| compound | symmetry | system | functional | remark | result |
|---|---|---|---|---|---|
| Ir2Si contact on Si(100), with Zn segregation | - | - | r2SCAN with HSE06 band edges | this method failed its lab check | barrier height ΦBn 0.67 eV; barrier height ΦBp 0.45 eV |
| AlSb(110) on top of monoclinic Al2O3(100) | - | - | r2SCAN+rVV10 with HSE06 band edges | - | valence band offset of the film with respect to the substrate 2.76 eV; conduction band offset of the film with respect to the substrate -2.32 eV |
| TaMnRuSn | F-43m | - | r2SCAN | - | vibrational Helmholtz energy A_vib at 50 K 34 meV atom⁻¹; vibrational Helmholtz energy A_vib at 100 K 32 meV atom⁻¹; vibrational Helmholtz energy A_vib at 200 K 16 meV atom⁻¹; vibrational Helmholtz energy A_vib at 298 K -10 meV atom⁻¹; vibrational Helmholtz energy A_vib at 600 K -133 meV atom⁻¹; vibrational Helmholtz energy A_vib at 1000 K -355 meV atom⁻¹ |
| MnIn2I8 (manganese indium iodide) | C2/m | - | r2SCAN+U+rVV10 | - | avg. spin mag. moment per Mn (own + induced) 5 Bohr magnetons |
| Sr2FeAmO6 (strontium iron americium oxide) | Fm-3m | - | r2SCAN+U | - | shortest Fe–O distance 1.98 Å; shortest Am–O distance 2.11 Å; shortest Sr–O distance 2.89 Å |
| intermetallic EuBe13 | Fm-3c | - | r2SCAN | - | smallest beryllium–beryllium separation d_min 2.15 Å; shortest Eu–Be distance 3.03 Å |
| Li11GeAs5 | Cm | - | HSE06 | - | calculated bandgap 0.19 eV |
| intermetallic Sr2MgIr4Sn3 | P-4m2 | - | r2SCAN | - | unscreened plasma energy of the conduction electrons 3.47 eV; unscreened plasma energy (minimum over polarisation directions) 3.28 eV; lowest-energy plasmon 13.68 eV; quasi-static Q_LSPR (−ε1/ε2) at 633 nm 0.10; solar absorptance αs (opaque) 43 %; light transmittance τv of a 10 nm layer 27 % |
| hexagonal NiSe | P63/mmc | - | GW (G0W0 from HSE06) | - | calculated smallest direct band-gap energy Eg,dir 1.78 eV; calculated SOC-corrected band gap 1.33 eV; quasiparticle residue at the top of the valence band 0.79; quasiparticle weight at the conduction band minimum 0.69 |
| Ag2MnF6 (silver manganese fluoride) | C2/m | - | HSE06 | - | largest sphere-integrated Mn moment magnitude 2.58 Bohr magnetons |
| Hg3Te2Se | Imm2 | - | r2SCAN+rVV10 | - | G-modulus 13.0 GPa; elastic modulus 35.5 GPa; Poisson ratio 0.37; calculated density 7.91 g/cm^3; modulus of hydrostatic compression 46.0 GPa; universal anisotropy factor AU 1.4 |
| SnIrS4 (tin iridium sulfide) | P2_1/m | - | r2SCAN+rVV10 | - | enthalpy of formation -0.52 eV atom⁻¹ |
| BiCrSe2 | R-3m | - | r2SCAN+rVV10 | - | (ρλ)_max (worst transport axis) 597 ×10⁻¹⁶ Ω m² |
| WBa2O3F4 | Cc | neutral W vacancy, W-rich | r2SCAN | - | change in net magnetic moment 0.0 Bohr magnetons |
| Gd2IrO5 (gadolinium iridium oxide) | P2_1 | - | r2SCAN | - | magnetic moment 0.00 Bohr magnetons per atom |
| AgGa2Te4 | P-42m | - | r2SCAN+rVV10 | - | Vzz(Te) 16.6 ×10²¹ V/m²; electric field gradient asymmetry η at the tellurium nucleus 0.80 |